{"formula": "ScMnWO6", "sg": "C2/c", "xc": "DFT (r2SCAN)", "remark": "another spin order may be lower", "total spin moment per formula unit [μB]": 4.00}
{"formula": "Ag3AuF8", "sg": "C222", "xc": "DFT (r2SCAN)", "net magnetic moment per formula unit [μB]": 0.00}